Q: What does HISS give for InY10Zn [I4/mmm]?
A: The volume of the unit cell is 758.7 Å³ and the number of formula units Z is 2.

Task: estimate the MACE-MPA-0+D3(BJ) (machine-learned potential) result for NaCl-type sodium bromide.
Answer: volume of the conventional unit cell (Z = 4) 206.0 Å³

Q: What does PBE give for Ga2AlSb3 [Cm]?
A: The unit-cell volume (Z = 4) is 722.6 Å³.

Q: What does rigid-ion Morse (force field) give for strontium titanate [P6_3/mmc]?
A: The volume of the unit cell (30 atoms) is 377.3 Å³.

Task: estimate the PBEsol result for Ag7Sn [Fmmm].
Answer: unit cell volume 555.4 Å³ and number of formula units Z 4

Task: estimate the LDA result for Al2NP [Amm2] (remark: doubtful: it relaxed to a cell whose proportions differ from the given one's by over 8%).
Answer: cell volume (Z = 2) 113.7 Å³ and volume per atom 14.21 Å³

Q: What does PBEsol give for GeMnO8Sb2 [Cmmm] (remark: not the ground state)?
A: The volume of the unit cell (Z = 2) is 267.1 Å³ and the volume per atom is 11.13 Å³.

Task: estimate the PBE result for Ca8BiSb3O2 [Amm2].
Answer: cell volume V 735.3 Å³ and number of atoms in the cell 28